Ba2VNiO6 in P4/mmm by PET-OMat-S (machine-learned potential) => unit cell volume 131.1 Å³, number of formula units Z 1, volume per atom 13.11 Å³
CsYbBr3 in Pm-3m, no. 221 by DFT-r2SCAN (remark: doubtful: two programs disagree under PBEsol) => unit cell volume (5 atoms) 179.8 Å³
La2VAsO8 in I-4m2, no. 119 by PBEsol+U => unit cell volume (24 atoms) 363.0 Å³
CuGa2AsSeS in C2221, no. 20 by DFT-r2SCAN => unit cell volume 504.6 Å³, number of formula units Z 4
Ti5Te6Se2 in C2/m, no. 12 by r²SCAN+rVV10 => unit cell volume (26 atoms) 646.6 Å³
PtNiGe2 in Pm, no. 6 by DFT-PBEsol => unit cell volume 235.3 Å³, number of formula units Z 4, volume per atom 14.70 Å³
YInS2 in R-3m, no. 166 by SOGGA => unit cell volume (hexagonal axes) 288.9 Å³, number of atoms in the cell 12
Ga2Al2NSb3 in P-4m2, no. 115 by DFT-PBEsol => unit cell volume 189.5 Å³, number of formula units Z 1